α-strontium metatantalate | vdW-DF2 | formation energy from the elements: -3.40 eV atom⁻¹
wolframite indium tantalate (P2/c) | rev-vdW-DF2 | polycrystalline shear modulus G: 70.1 GPa | Young's modulus (isotropic average): 185 GPa | isotropic Poisson ratio ν: 0.323 | elastic stiffness coefficient c11: 248 GPa | elastic stiffness coefficient c12: 146 GPa | elastic stiffness coefficient c13: 143 GPa